Q: What does HSE06+D3(BJ) give for Y<sub>2</sub>CI<sub>2</sub> [P-3m1]?
A: The unit cell volume is 127.5 Å³ and the number of formula units Z is 1.

Task: estimate the r2SCAN meta-GGA result for Sc<sub>2</sub>Tc<sub>3</sub>Si [P6<sub>3</sub>/mmc].
Answer: volume of the conventional unit cell 195.8 Å³, number of formula units Z 2 and volume per atom 16.32 Å³